Calculated properties

According to r²SCAN, LuSbO4 (I4_1/amd) (remark: doubtful) has a hole mass (harmonic mean over directions) of 0.990 m_e.
According to rVV10, XeF3 (P2_1/c) (remark: doubtful) has a hole mass (harmonic mean over directions) of 5.586 m_e.
According to GLLB-SC, BeSiSb2 (I-42d) has a hole mass (harmonic mean over directions) of 0.178 m_e.
At the PBEsol level, Rb2Na2Pb4SbAs3 (Cm) (+2% (001) biaxial strain, out-of-plane dimension fixed) (remark: doubtful: the gap is so narrow that the bands may be inverted) shows a hole mass (harmonic mean over directions) of 0.398 m_e.
According to HLE16, Lu2CN2O2 (P6_3/mmc) has a hole mass (harmonic mean over directions) of 3.632 m_e.
At the TM level, Rb2ZnGeTe4 (I-42m) shows a hole mass (harmonic mean over directions) of 0.672 m_e.
According to LDA, SiN2 (Pa-3) (-1.2% uniaxial strain parallel to [001]) (remark: doubtful) has a hole mass (harmonic mean over directions) of 0.718 m_e.
According to vdW-DF3-opt1, Li7O2I3 (I4/mmm) has a hole mass (harmonic mean over directions) of 2.183 m_e.
At the PBEsol level, AgMnInSe3 (P1) (remark: doubtful: the gap is so narrow that the bands may be inverted) shows a hole mass (harmonic mean over directions) of 1.134 m_e.
At the PBEsol level, MgZn4Se2Te3 (R3m) (+2% uniaxial strain parallel to [11-20]) shows a hole mass (harmonic mean over directions) of 0.226 m_e, an energy relative to the unstrained cell of 1.825 meV/atom and a uniaxial stress, positive in tension of 1.144 GPa.
According to N12, NaBaSF (P4/nmm) (remark: doubtful) has a hole mass (harmonic mean over directions) of 1.252 m_e.
According to PBEsol, MoWO6 (P4mm) (-2.4% uniaxial strain along [110], other dimensions held) (remark: doubtful: two programs disagree under PBEsol) has a hole mass (harmonic mean over directions) of 2.580 m_e and an energy relative to the unstrained cell of 13.52 meV/atom.
According to r2SCAN+D4, LiSr2CuO4 (P4/mmm) has a hole mass (harmonic mean over directions) of 1.031 m_e.
According to LAK, SnZnSSe (P3m1) (+2% biaxial strain in the (0001) plane) has a hole mass (harmonic mean over directions) of 0.438 m_e.
At the r²SCAN level, Cd4ZnS5 (R3m) (+2.4% biaxial strain in the (0001) plane, other dimensions held) shows a hole mass (harmonic mean over directions) of 0.373 m_e, an energy relative to the unstrained cell of 10.71 meV/atom and a mean in-plane stress, positive in tension of 3.058 GPa.
At the EV93 level, HgIn4P4Se (R3m) shows a hole mass (harmonic mean over directions) of 0.209 m_e.